Q: What does mBEEF give for $\mathrm{Ta_{V}}^{0}$ (site 2 of 2) in Ta$_{2}$WV$_{3}$C$_{6}$ in C2/m (24 atoms/cell)?
A: The density of states within about 0.4 eV of the Fermi level is 0.408 states/eV per atom.